| crystal | space group | method | result |
|---|---|---|---|
| monoclinic ordered Ga0.75Al1.25O3 | #8 | DFT-r2SCAN | unit cell volume (40 atoms) 388.8 Å³ |
| monoclinic Br1 Rh1 Te1 | #12 | r2SCAN+D3(BJ) | unit cell volume 299.8 Å³; number of atoms in the cell 12; volume per atom 24.98 Å³ |